Ca4In2Ga in R-3m
functional: DFT (r2SCAN)
cell volume (hexagonal axes, Z = 3): 648.5 Å³

tetragonal Au2Zr in I4/mmm
functional: r2SCAN+rVV10
conventional cell volume (6 atoms): 111.4 Å³

tetragonal SeTi3 in I-4
functional: DFT (r2SCAN)
unit-cell volume (Z = 8): 519.4 Å³

CsRbI2 in R-3m
functional: hybrid DFT (HSE06)
unit-cell volume (hexagonal axes, 12 atoms): 671.0 Å³
volume per atom: 55.92 Å³

Ga5PSb4 in Imm2
functional: DFT (r2SCAN)
cell volume: 538.3 Å³
number of atoms in the cell: 20

trigonal C8Si5Sn3 in P3m1
functional: r2SCAN+rVV10
volume of the unit cell: 207.1 Å³
number of formula units Z: 1

tetragonal AuCu4In3Sn4 in I-42m
functional: DFT (PBEsol)
cell volume (Z = 2): 489.7 Å³
volume per atom: 20.40 Å³

empressite (AgTe)
functional: DFT (PBE)
cell volume: 874.2 Å³
number of formula units Z: 16

hexagonal CaMg3Ni2 in P6/mmm
functional: DFT (r2SCAN)
cell volume V: 347.8 Å³
number of formula units Z: 3

tetragonal BrF3Ge in I4mm
functional: rev-vdW-DF2
volume of the unit cell: 184.6 Å³
number of formula units Z: 2
volume per atom: 18.46 Å³

rhombohedral sodium tetrafluoroantimonate in R-3m
functional: PET-MAD-S 1.6 (machine-learned potential)
unit-cell volume (hexagonal axes, Z = 3): 254.4 Å³

hexagonal NScSnTi in P-6m2
functional: MACE-MPA-0 (machine-learned potential)
conventional cell volume: 126.5 Å³
number of formula units Z: 2

SrNiTeO6 in P312
functional: DFT (PBEsol)
unit cell volume (9 atoms): 118.2 Å³
volume per atom: 13.14 Å³

ZrTiSe2S2 in P2/m
functional: r2SCAN+D3(BJ)
cell volume: 134.3 Å³
number of atoms in the cell: 6

monoclinic Bi2O2Se3Sr2 in C2/m
functional: DFT (r2SCAN)
cell volume (Z = 2): 446.8 Å³
volume per atom: 24.82 Å³

monoclinic terbium metaborate in C2
functional: DFT (r2SCAN)
conventional cell volume (20 atoms): 233.8 Å³

orthorhombic perovskite barium titanate
functional: CHGNet 0.3.0 (machine-learned potential)
unit cell volume: 135.9 Å³
number of formula units Z: 2

rhombohedral Mo4VW8 in R-3m
functional: DFT (r2SCAN)
unit cell volume (hexagonal axes, Z = 3): 609.2 Å³

orthorhombic AsIn3Sb2 in C222
functional: DFT-LDA
unit cell volume (24 atoms): 764.6 Å³

tetragonal AlHf2Zr in P4/mmm
functional: SCAN+rVV10
cell volume (4 atoms): 79.61 Å³
volume per atom: 19.90 Å³

tetragonal Ga2NbTa2 in P4/mbm
functional: DFT (r2SCAN)
volume of the conventional unit cell (10 atoms): 165.4 Å³
volume per atom: 16.54 Å³

γ'-molybdenum monocarbide in P63/mmc
functional: PET-MAD-S 1.6 (machine-learned potential)
unit-cell volume: 83.26 Å³
number of formula units Z: 4

HfScIn in P4/nmm
functional: PET-OMat-S (machine-learned potential)
unit cell volume: 142.5 Å³
number of formula units Z: 2

NaZnCdInS4 in P1
functional: DFT (r2SCAN)
volume of the unit cell: 193.9 Å³
number of atoms in the cell: 8

cubic iron monophosphide in F-43m
functional: DFT (PBE)
unit cell volume (8 atoms): 123.7 Å³
volume per atom: 15.46 Å³

RhIrB in Pnma
functional: DFT (r2SCAN)
conventional cell volume (12 atoms): 139.2 Å³

SrTa2O6 in C2/m
functional: DFT (PBEsol)
unit cell volume (Z = 2): 263.4 Å³
volume per atom: 14.64 Å³

W6CoIr in Pm-3
functional: PET-OMat-S (machine-learned potential)
cell volume V: 123.3 Å³
number of formula units Z: 1

Ba2SbBSe5 in Cm
functional: r2SCAN+rVV10
unit cell volume: 556.4 Å³
number of formula units Z: 2
volume per atom: 30.91 Å³

hexagonal PtZnZr in P-62m
functional: DFT (r2SCAN)
conventional cell volume (Z = 3): 156.5 Å³

B1 calcium oxide
functional: r2SCANh
unit-cell volume (8 atoms): 109.8 Å³

tetragonal BeCu2S4Si in I-42m
functional: PET-OMAD-S (machine-learned potential)
cell volume V: 260.1 Å³
number of atoms in the cell: 16
volume per atom: 16.26 Å³